r2SCAN+rVV10 gives AlH5 (P2/m) an a-axis electron effective mass of 0.24 m_e, a conduction-band effective mass along b of 0.33 m_e and a me* (⊥ ab) of 16 m_e.

DD-RSH-CAM with spin-orbit coupling gives GaF3 (R-3c) (on the r2SCAN structure) a calculated energy gap of 12.07 eV. In the lab, GaF3 (R-3c) shows a band gap of 9.8 eV.

r²SCAN gives SnNi5B (P4/mmm) a ⟨ε2^inter⟩ (800–2500 nm) of 45.

r²SCAN predicts that GaKPH (P3m1) (evaluated at temperature T = 300 K) has a lattice thermal conductivity along the a axis within a single 100 nm grain of 4.2 W m⁻¹ K⁻¹, a b-axis κph within one 100 nm crystallite of 4.2 W m⁻¹ K⁻¹ and a lattice thermal conductivity along the c axis within a single 100 nm grain of 2.5 W m⁻¹ K⁻¹.

r2SCAN with HSE06 band edges gives Va_In in SnInCo3S2 (R-3m) (Δμ at the growth limit of lowest defect ΔHf) an E_form (EF at midgap) of 2.59 eV.

r²SCAN gives Cu3Zr4 (I4/mmm) a ρ_calc of 7.246 g/cc, an average nearest-neighbor distance of 2.768 Å, a unit cell dimension a of 3.250 Å, a cell parameter along the c axis of 24.11 Å and a mean first-shell distance ⟨R⟩ for the Zr site of 3.096 Å.

HSE predicts that AuTeO4 (P2_1/c) has a calculated energy gap of 0.63 eV.

r²SCAN gives Pd2Ca2Sr3 (C2/m) a plasma frequency ωp of 2.27 eV, an rms band velocity at the Fermi level of 3.98 ×10⁵ m/s, a ρ0λ product of 41.4 ×10⁻¹⁶ Ω m², an ωp,min of 1.84 eV, a maximum plasma energy ħω_p of 2.62 eV and a resistivity scaling figure of merit ρλ for the best axis of 34.3 ×10⁻¹⁶ Ω m².

OFR2 gives Cu2SbTe (Amm2) an atomic volume of 20.6 Å³ per atom.

r²SCAN gives ScAcO3 (Imma) a n(Sc 3d) per atom summed over filled states of 1.2, a scandium 3d band centre (filled states only, valence band top at zero) of -2.23 eV, a n(Ac 6d) per atom summed over filled states of 1.1, an actinium 6d band centre (filled states only, valence band top at zero) of -2.16 eV, a n(Ac 5f) per atom summed over filled states of 0.4 and an actinium 5f band centre (filled states only, valence band top at zero) of -1.61 eV.

r²SCAN gives ZnIrRuNb (F-43m) a plasma frequency ωp of 1.11 eV, an rms band velocity at the Fermi level of 3.55 ×10⁵ m/s and a ρ0λ product of 163 ×10⁻¹⁶ Ω m².

r²SCAN predicts that Pd2Ca2Sr (P4/mbm) has an ε2^inter(3 eV) of 6.4 and an ε2^inter(5 eV) of 3.5.